Q: What does r2SCAN+rVV10 give for rhombohedral GaCr3VTe8 (No. 160) (remark: metallic, and in good metals electrons carry most of the heat)?
A: The Pugh's ductility index (B/G) is 2.11, the speed of sound (longitudinal) is 3.44 km s⁻¹, the transverse sound velocity is 1.85 km s⁻¹, the average acoustic velocity is 2.07 km s⁻¹, the characteristic Debye temperature Θ is 206 K and the lower limit of lattice thermal conductivity is 0.44 W/mK.

Q: What does r2SCAN + spin-orbit coupling give for cubic Sm3GaC (No. 221) (remark: The undoped crystal's own electrons and holes change the coefficient by 10 μV/K or more up to 10²⁰ per cm³ at 300 K, up to 10²¹ at 600 K and up to 10²¹ at 900 K, and the second set's often at heavier doping and lower temperature too. Those values hang on the overlap, and on giving electrons and holes the same relaxation time. r2SCAN can close a real gap)?
A: The Seebeck coefficient S (undoped, DOS scattering, 300 K) is -11 μV/K, the Seebeck coefficient S (undoped, DOS scattering, 600 K) is -13 μV/K and the Seebeck coefficient S (undoped, DOS scattering, 900 K) is -22 μV/K.